Calculated properties

Within PBEsol, ZnInGa (space group P4/nmm) is found to have a formation energy of 0.04 eV per atom.
TiW₇ (space group Im3̄m) was studied in PBEsol+DMFT at 600 K with a fixed double counting, where its magnetic-ion contribution to the states at the poorer edge of the DMFT gap (0 if there is no gap or a wide band sets it) equals 0.00 %.
Within r2SCAN, Hf₄NbRu₅ (space group P4/mmm) is found to have a position of the reflectivity dip of 400 nm and a reflectance R(λ_dip) of 50 %.
IrPSe (space group P21/c) was studied in HSE06, where its computed minimum vertical gap between the valence and conduction bands equals 2.21 eV, its bandgap calculated with spin–orbit coupling (SOC) equals 1.80 eV and its computed direct band gap with SOC equals 2.19 eV.
Co2PtCu4Al3 (space group P3m1) was studied in r²SCAN+rVV10, where its computed band gap equals 0.00 eV.
Within r²SCAN+rVV10, the (100) surface of C12H8Ag2N4 (space group C2/c) (ending in half a plane of Ag over N) is found to have an energy of occupied surface states above the valence band maximum of 0.49 eV, a surface LUMO depth below the bulk conduction band minimum of 0.53 eV and an isotropic part of the surface stress tensor (positive for tension) of 0.1 N/m.
Within LDA, the Pb₂SeTe(101) surface (space group P4/nmm) (8.4-Å-thick slab) is found to have a CBM depth below vacuum of 3.95 eV.
Ca on Y's site in YF3 (space group P63/m) was studied in r²SCAN with HSE06 band edges (remark: further charges may be stable), where its 0–0 transition energy for electron capture starting from charge state 0 equals 7.90 eV, its lattice relaxation energy for electron capture by the 0 charge state equals 2.91 eV, its mean energy of the phonons coupled to electron capture by a center of charge 0 equals 48 meV, its lower limit of the Huang-Rhys parameter for electron capture at q = 0 equals 60.3, its classical energy barrier to non-radiative electron capture by the defect in charge state 0 equals 2.13 eV and its emission peak energy for radiative electron capture in charge state 0 equals 4.99 eV.
the alpha-zinc metaphosphate(110) surface (O-terminated, with P beneath, from the bulk band edges) was studied in r2SCAN, where its CBM depth below vacuum equals 4.77 eV.
C₁₉H₁₄N₂ (space group P1̄) was studied in r²SCAN+rVV10, where its elastic stiffness constant C24 equals -2.4 GPa, its elastic stiffness constant C25 equals -0.5 GPa, its elastic stiffness constant C26 equals 0.2 GPa, its elastic stiffness constant C34 equals -1.3 GPa, its elastic stiffness constant C35 equals 2.4 GPa and its elastic stiffness constant C36 equals 1.1 GPa.
Within MACE-MPA-0 (machine-learned potential), La2MnCoSi6 (space group Amm2) is found to have a Hill shear modulus of 57.31 GPa, a VRH-averaged elastic modulus E of 146.9 GPa, a highest Γ-point phonon frequency of the simulation cell of 335.7 cm⁻¹, an enthalpy of mixing ΔH_mix from the I4mm end members LaMnSi₃ and LaCoSi₃ of 1.755 meV per atom, a polycrystalline Poisson's ratio ν (Hill average) of 0.282 and a longitudinal wave velocity of the polycrystalline aggregate of 5.928 km/s.
Within r2SCAN, Ti5CoPd4 (space group Pmm2) is found to have a DOS at the Fermi level of 0.90 per eV per atom.
Within r2SCAN, Ca3ZnS4 (space group P-43m) is found to have a Debye-averaged speed of sound of 2.22 km/s, a maximum sound velocity over all directions of 5.33 km/s, a speed of the slowest acoustic mode in its slowest direction of 1.47 km/s, a Zac (polycrystalline) of 11.9 MRayl and a minimum lattice thermal conductivity at 300 K (Cahill model) of 0.51 W/m·K.
A Zn monovacancy (V(Zn)) in Zn₂Sn₂AsP₃ (space group C2) (at the allowed chemical potentials that minimize its formation energy) was studied in r²SCAN with HSE06 band edges, where its defect formation energy at the valence band maximum (q = +2) equals 1.20 eV, its defect formation energy at the valence band maximum (q = +1) equals 1.59 eV and its defect formation energy at the valence band maximum (q = -2) equals 3.16 eV.
Within r²SCAN+rVV10, BS₂ (boron disulfide) (space group P2₁/c) is found to have a one-dimensional rms displacement of B atoms at 0 K of 0.065 angstrom and a one-dimensional rms displacement of S atoms at 0 K of 0.062 angstrom.
Within r²SCAN with spin–orbit coupling, TaRhSn (space group F4̄3m) (remark: The undoped crystal's own electrons and holes change the coefficient by 10 μV/K or more up to 10¹⁸ per cm³ at 900 K, and the second set's often at heavier doping and lower temperature too. Those values hang on the gap, and on giving electrons and holes the same relaxation time. HSE06 gives these bands a gap of 1.45 eV) is found to have a ratio of electrical conductivity to relaxation time at 600 K without doping of 0.00024 ×10¹⁸ per Ω m s and a ratio of electrical conductivity to relaxation time at 900 K without doping of 0.018 ×10¹⁸ per Ω m s.
Y3(BO3)S3 (space group P-1) was studied in r2SCAN, where its bulk modulus equals 102 GPa.
Within r²SCAN+rVV10, a trigonal AlPO₄ (0001)/hexagonal AcBr₃ (101̄0) stack is found to have a W_sep of 0.952 J/m^2, a shortest interatomic distance across the interface of 2.30 angstrom and a dipole potential step across the interface of 0.787 eV.
Within PBEsol, LiNd₂O₃H (space group Immm) is found to have a total magnetic moment per atom of 0.86 μB per atom.
Interstitial vanadium diffusion in 3C-silicon carbide (charge state +2, unpaired electrons: 3) was studied in HSE06 (remark: If the spin changes on the way, to 1 unpaired electrons, the barrier in r2SCAN could be as low as 2.49 eV; If the spin changes on the way, to 1 unpaired electrons, the barrier in HSE06 could be as low as 2.58 eV), where its migration barrier for 3D diffusion equals 2.88 eV.
Pb4Y3BiO14 (space group R-3m) was studied in r²SCAN shifted to the HSE06 gap, where its computed absorption onset energy minus bandgap equals 0.91 eV, its direct absorption onset at α = 10 μm⁻¹ equals 3.43 eV, its 589 nm absorption coefficient due to k-conserving transitions equals 0.00 per μm and its η_max of an ideal 0.5 μm thick solar cell (direct transitions only) equals 2.1 %.
Within r2SCAN, Gd2S3-type scandium oxide (at T = 300 K) is found to have an a-axis κph within one 100 nm crystallite of 3.2 W/m·K, a single-grain lattice thermal conductivity κl (b axis, 100 nm grain) of 5.9 W/m·K and a lattice thermal conductivity along the c axis within a single 100 nm grain of 2.2 W/m·K.
Within r2SCAN, CsDyO2 (space group P63/mmc) is found to have a bulk modulus of 88 GPa.
Within r²SCAN+U, AgMn₆(P₃O₁₀)(P₂O₇)₂ (space group P2₁/m) is found to have a saturation magnetisation μ_0M_s of 0.13 T.